Within r2SCAN+U (on a learned potential's structures, which DFT didn't relax again where its forces were small, with any size correction from that potential's own relaxations), α-CoV2O6 in C2/m (ion: O, by: vacancy, directions: 1) is found to have a migration barrier for O by vacancies along the easiest path of 1.38 eV.